First-principles data

r²SCAN gives tetragonal SnMnSr (P4/nmm) a modulus of the Mn atomic spin moment with SO coupling of 4.23 μB.
r2SCAN+rVV10 gives K3AgPu2S6 (C2/m) a modulus of the Pu atomic spin moment with SO coupling of 3.84 μB and a net spin magnetic moment including spin–orbit interaction of 7.73 μB per formula unit.
r²SCAN predicts that hexagonal Ir$_3$ScB$_2$ (P6/mmm) has a modulus of the Sc atomic spin moment with SO coupling of 0.25 μB.
r²SCAN predicts that tetragonal SnCe$_2$H$_2$ (I4/mmm) has a modulus of the Ce atomic spin moment with SO coupling of 0.90 μB.
r²SCAN gives triclinic AgTeO$_4$ (P$\bar{1}$) a modulus of the Ag atomic spin moment with SO coupling of 0.26 μB.
r2SCAN+rVV10 predicts that trigonal PbCm$_2$Br$_2$ (P$\bar{3}$m1) has a magnitude of the Cm spin magnetic moment with spin-orbit coupling of 6.69 μB.
r²SCAN gives Ni4Au3 (I4/mmm) a modulus of the Ni atomic spin moment with SO coupling of 0.76 μB.
r2SCAN+rVV10 predicts that monoclinic WTaSe$_4$ (Pm) has a modulus of the W atomic spin moment with SO coupling of 0.18 μB.
r²SCAN predicts that monoclinic neptunium(IV) fluoride (NpF$_4$) (C2/c) has a modulus of the Np atomic spin moment with SO coupling of 2.47 μB.
r²SCAN predicts that TaCrB4 (Immm) has a modulus of the Cr atomic spin moment with SO coupling of 2.41 μB.
r²SCAN gives NaBa4Pu3O12 (C2/m) a modulus of the Pu atomic spin moment with SO coupling of 2.49 μB.
r2SCAN+U predicts that trigonal IrCoAgF$_6$ (P$\bar{3}$1c) has a modulus of the Co atomic spin moment with SO coupling of 2.65 μB.
r²SCAN gives monoclinic copper(II) tungstate (CuWO$_4$) (P2$_1$/c) a modulus of the Cu atomic spin moment with SO coupling of 0.65 μB.
r2SCAN+U+rVV10 gives monoclinic Mn$_2$TlLiBr$_6$ (C2/c) a modulus of the Mn atomic spin moment with SO coupling of 4.41 μB.
r2SCAN+U predicts that rhombohedral BiFeB$_2$O$_6$ (R$\bar{3}$) has a modulus of the Fe atomic spin moment with SO coupling of 4.07 μB.
r2SCAN+U+rVV10 predicts that monoclinic Mn$_2$TlKCl$_6$ (C2/c) has a modulus of the Mn atomic spin moment with SO coupling of 4.31 μB.
r²SCAN gives cubic IrNi$_4$Zr (F$\bar{4}$3m) a modulus of the Ni atomic spin moment with SO coupling of 0.41 μB, a modulus of the Ir atomic spin moment with SO coupling of 0.28 μB and a net spin magnetic moment including spin–orbit interaction of 1.50 μB per formula unit.
r²SCAN gives Heusler SnFeCo$_2$ a modulus of the Co atomic spin moment with SO coupling of 1.55 μB, a modulus of the Fe atomic spin moment with SO coupling of 3.19 μB and a net spin magnetic moment including spin–orbit interaction of 6.00 μB per formula unit.
r2SCAN+rVV10 predicts that rhombohedral HfCe$_3$K$_3$Se$_8$ (R$\bar{3}$m) has a modulus of the Ce atomic spin moment with SO coupling of 1.00 μB and a net spin magnetic moment including spin–orbit interaction of 2.97 μB per formula unit.
r²SCAN predicts that monoclinic AgHgS$_2$O$_8$ (C2/m) has a modulus of the Ag atomic spin moment with SO coupling of 0.44 μB.
r²SCAN gives TlFeVS3 (P21/m) a modulus of the Fe atomic spin moment with SO coupling of 3.05 μB and a modulus of the V atomic spin moment with SO coupling of 1.76 μB.
r²SCAN predicts that tetragonal AuTiZr$_2$O (P4/mmm) has a modulus of the Ti atomic spin moment with SO coupling of 0.81 μB.
r²SCAN predicts that tetragonal Pt$_2$RhNi$_9$ (P4/mmm) has a modulus of the Ni atomic spin moment with SO coupling of 0.93 μB, a modulus of the Rh atomic spin moment with SO coupling of 0.90 μB, a modulus of the Pt atomic spin moment with SO coupling of 0.36 μB and a net spin magnetic moment including spin–orbit interaction of 9.39 μB per formula unit.
r²SCAN gives orthorhombic NpCrTl$_2$O$_8$ (Cmmm) a modulus of the Cr atomic spin moment with SO coupling of 1.65 μB and a modulus of the Np atomic spin moment with SO coupling of 0.99 μB.
r2SCAN+rVV10 gives trigonal GdAgTl$_2$I$_6$ (P$\bar{3}$) a modulus of the Gd atomic spin moment with SO coupling of 6.98 μB and a net spin magnetic moment including spin–orbit interaction of 6.98 μB per formula unit.
r²SCAN gives cubic RhSrRa$_2$O$_6$ (Fm$\bar{3}$m) a modulus of the Rh atomic spin moment with SO coupling of 1.26 μB and a modulus of the O atomic spin moment with SO coupling of 0.17 μB.
r2SCAN+rVV10 gives rhombohedral UIn$_3$Tl$_3$Se$_8$ (R$\bar{3}$m) a modulus of the U atomic spin moment with SO coupling of 1.83 μB.
r²SCAN predicts that cubic GdTlFr$_2$F$_6$ (Fm$\bar{3}$m) has a modulus of the Gd atomic spin moment with SO coupling of 6.80 μB and a net spin magnetic moment including spin–orbit interaction of 6.97 μB per formula unit.
r2SCAN+U gives triclinic Pu$_3$Ce$_4$O$_{12}$ (P$\bar{1}$) a modulus of the Ce atomic spin moment with SO coupling of 0.75 μB and a net spin magnetic moment including spin–orbit interaction of 15.48 μB per formula unit.
r²SCAN predicts that orthorhombic Mn$_6$V$_5$Ta (Cmmm) has a modulus of the Ta atomic spin moment with SO coupling of 0.69 μB, a modulus of the V atomic spin moment with SO coupling of 1.94 μB and a net spin magnetic moment including spin–orbit interaction of 2.29 μB per formula unit.
r²SCAN predicts that orthorhombic PaCuTlS$_3$ (Cmcm) has a modulus of the Pa atomic spin moment with SO coupling of 0.83 μB.
r²SCAN gives rhombohedral ZnCo$_8$Hf$_3$ (R3m) a modulus of the Hf atomic spin moment with SO coupling of 0.27 μB and a net spin magnetic moment including spin–orbit interaction of 9.21 μB per formula unit.